| crystal | symmetry | functional | E_em(Mn²⁺) from r²SCAN+U [eV] |
|---|---|---|---|
| PtMgTeO6 | P-31c, No. 163 | r2SCAN+U, scaled to measurement | 1.99 |
| CaSr2TeO6 | P2_1/c, No. 14 | r2SCAN+U, scaled to measurement | 2.27 |
| CaThAsO8P | I-4m2, No. 119 | r2SCAN+U, scaled to measurement | 2.55 |
| ScBeZnMgNaSe5 | P1, No. 1 | r2SCAN+U, scaled to measurement | 1.80 |
| zinc beryllium fluoride ZnBeF4 | Cmcm, No. 63 | r2SCAN+U, scaled to measurement | 2.10 |